Q: What does the study of a defect in DD-RSH-CAM (with r²SCAN's lattice and size correction) give for interstitial H in zinc-blende boron monoarsenide?
A: The ΔE_form(H_i, q = +1, EF = E_VBM) from DD-RSH-CAM with a H₂(g) reservoir is 2.29 eV.

Task: estimate the r²SCAN+rVV10 result for ordered Ba₀.₅Ca₀.₅AgSb(101̄2) (P3̄m1, no. 164) (terminated by Sb over Ag).
Answer: mean in-plane tensile surface stress 0.5 N/m

Task: estimate the r2SCAN result for a (100)-oriented surface of YCu₄In intermetallic (F4̄3m, no. 216) (terminated by Y over 2 Cu and, on the other side, terminated by 2 Cu over In).
Answer: avg. surface energy γs 1.62 J/m2 and average isotropic surface stress (positive = tensile) 2.4 N/m

Task: estimate the r2SCAN result for La₂TiIr₄Si₃ (lanthanum titanium iridium silicide) (P4̄m2, no. 115) (remark: metallic, and in good metals electrons carry most of the heat).
Answer: B/G 2.51, speed of longitudinal sound waves 4.88 km s⁻¹, S-wave velocity VS 2.49 km s⁻¹, average sound velocity 2.79 km s⁻¹, Debye temperature θD 317 K and minimum phonon thermal conductivity 0.80 W/(m·K)

Q: What does r²SCAN+SOC give for BaCu2SiTe4 (I222) (remark: The undoped crystal's own electrons and holes change the coefficient by 10 μV/K or more up to 10¹⁹ per cm³ at 300 K, up to 10¹⁹ at 600 K and up to 10²⁰ at 900 K, and the second set's often at heavier doping and lower temperature too. Those values, of which some even have their sign reversed, hang on the gap, and on giving electrons and holes the same relaxation time. r2SCAN usually makes a gap too narrow. HSE06 gives these bands a gap of 0.59 eV)?
A: The relaxation-time-normalized electrical conductivity of the undoped crystal parallel to the a axis at 300 K is 0.12 ×10¹⁸ per Ω m s, the relaxation-time-normalized electrical conductivity of the undoped crystal parallel to the a axis at 600 K is 0.75 ×10¹⁸ per Ω m s, the relaxation-time-normalized electrical conductivity of the undoped crystal parallel to the a axis at 900 K is 1.8 ×10¹⁸ per Ω m s, the undoped electrical conductivity over relaxation time along the b axis at 300 K is 0.15 ×10¹⁸ per Ω m s, the undoped electrical conductivity over relaxation time along the b axis at 600 K is 0.95 ×10¹⁸ per Ω m s and the undoped electrical conductivity over relaxation time along the b axis at 900 K is 2.2 ×10¹⁸ per Ω m s.

Q: What does r2SCAN give for KBH₄ (potassium tetrahydridoborate) (P4₂/nmc, no. 137)?
A: The K-site Vzz is -0.191 ×10²¹ V/m², the potassium electric field gradient (EFG) asymmetry parameter is 0.00, the unsigned quadrupole coupling constant (QCC) of K is 0.278 MHz, the highest-frequency K NQR line is 0.139 MHz, the B-site Vzz is 0.00 ×10²¹ V/m² and the H-site Vzz is 1.79 ×10²¹ V/m².

Q: What does HISS give for MnIn intermetallic (P4/mmm, no. 123) (remark: doubtful)?
A: The V/N is 21 A^3/atom.

Q: What does r²SCAN with HSE06 band edges give for F at the O position in alpha-trilithium borate (Wyck. 4e, frac. coords [0.47, 0.14, 0.4])?
A: The zero-phonon energy for hole capture at a centre of charge -1 is 5.00 eV, the lattice reorganization energy λ (h⁺ capture, initial q = -1) is 2.51 eV, the average phonon energy for hole capture in charge state -1 is 85 meV, the lower limit on the Huang–Rhys factor for hole capture by a center of charge -1 is 29.5, the classical barrier for nonradiative hole capture in charge state -1 is 0.62 eV and the luminescence peak if a centre of charge -1 captures a hole radiatively is 2.49 eV.

Task: estimate the r2SCAN result for the Sc 2p core level of Sr3ScRhO6 (R-3c) (reference: scandium, in space group 194).
Answer: binding energy relative to the valence band maximum 399.38 eV, core-level binding energy shift 1.08 eV, initial-state contribution to the core-level shift -1.22 eV and final-state part of the XPS binding energy shift 2.30 eV

Q: What does r²SCAN+rVV10 give for a 2D sheet of CrAlSe₃ (chromium aluminum selenide) (P2₁/m, no. 11) (number of layers: 2)?
A: The energy of cleavage is 0.2 J/m2.

Task: estimate the r2SCAN result for amorphous Al45Si25Ge19La11 oxide (remark: a learned potential made the glass).
Answer: dielectric constant κ (static) 9.117

Q: What does r2SCAN give for Pd₂AlSn intermetallic (Pmc2₁, no. 26) (1:1 superlattice)?
A: The mean interatomic distance between aluminum and its 6 nearest neighbouring atoms is 2.644 Å.